First-principles data

We ran r2SCAN+rVV10 on tetragonal CsTlSnCl₄ (I4mm) and found that its volume is 35.2 Å³/atom. When triclinic C₂₆H₂₄MnN₆O₂S₂ (P1̄) is calculated with r2SCAN+rVV10, the volume is 9.7 Å³/atom. We ran DFT (r2SCAN) on tetragonal Y₂RuAg₂ (I4/mmm) and found that its volume is 20.6 Å³/atom. We ran r2SCAN+U on trigonal NaSnMoF₆ (P3̄1c) and found that its volume is 15.5 Å³/atom. We ran PET-OMat-S+D3(BJ) (machine-learned potential) on rhombohedral La₂SnCl₂ (R3̄m) and found that its volume is 31.8 Å³/atom. When monoclinic Rb₂InGe₄As₇ (Cm) is calculated with r2SCAN+rVV10, the volume is 27.6 Å³/atom. When hexagonal Ca₁₂Sb₃(BO₃)₄As (P6₃/mmc) is calculated with DFT (r2SCAN), the volume is 17.9 Å³/atom. We ran DFT (r2SCAN) on hexagonal CaFe₃Si₂ (P6₃/mmc) and found that its volume is 15.7 Å³/atom. When orthorhombic Cu₂SnTe₃ (Imm2) (at 2 GPa) is calculated with DFT (r2SCAN), the volume is 27.7 Å³/atom. We ran rVV10 on tetragonal Ca₃BiBrCl₂ (P4/mmm) and found that its volume is 31.7 Å³/atom. We ran r2SCAN+rVV10 on La3SbSe2 (P-3m1) and found that its volume is 30.3 Å³/atom. When trigonal Sn₅S₇ (P3̄m1) is calculated with rev-vdW-DF2, the volume is 23.4 Å³/atom. We ran r2SCAN+rVV10 on rhombohedral KPaP₂ (R3̄m) and found that its volume is 27.4 Å³/atom. When monoclinic NbW₂Mo₈ (C2/m) is calculated with DFT (r2SCAN), the volume is 15.9 Å³/atom. We ran r2SCAN+rVV10 on monoclinic K₂LaPuSe₄ (P2/m) and found that its volume is 30.9 Å³/atom. We ran DFT (r2SCAN) on tetragonal MnCo₃ (I4/mmm) and found that its volume is 11.7 Å³/atom. When tetragonal LaMoGeN (P4/nmm) is calculated with DFT (PBEsol), the volume is 17.2 Å³/atom. When Ca3Sc2S5 (R-3m) is calculated with r2SCAN+rVV10, the volume is 20.3 Å³/atom. When orthorhombic FePtNi₁₄ (Amm2) is calculated with EAM (force field), the volume is 11.1 Å³/atom. When monoclinic CuHgMn₂O₆ (C2/m) is calculated with r2SCAN+U, the volume is 14.3 Å³/atom. We ran DFT (r2SCAN) on Mg2Hf3Ta2N8H2 (Fmmm) and found that its volume is 10.2 Å³/atom. We ran PET-OMat-S (machine-learned potential) on CrWNi10 (Cm) and found that its volume is 11.2 Å³/atom. We ran PET-OMat-S (machine-learned potential) on cubic Y₂CuGa (Fm3̄m) and found that its volume is 22.2 Å³/atom. When orthorhombic Sb(SeH)Se (Pnma) is calculated with r2SCAN+rVV10, the volume is 22.9 Å³/atom.